DFT results

[GGA-PBEsol] PbTi₃O [Cmcm]: unit cell volume = 303.0 Å³, number of formula units Z = 4, volume per atom = 15.15 Å³
[GGA-PBEsol] AlBSb₂ [R3m]: unit cell volume (hexagonal axes) = 560.9 Å³, number of atoms in the cell = 24
[HISS] SrPtAs2 [P2/m]: unit cell volume (Z = 1) = 94.18 Å³, volume per atom = 23.54 Å³
[GGA-PBEsol] Zn₂MgBeS₄ [P4̄2m]: unit cell volume = 148.8 Å³, number of atoms in the cell = 8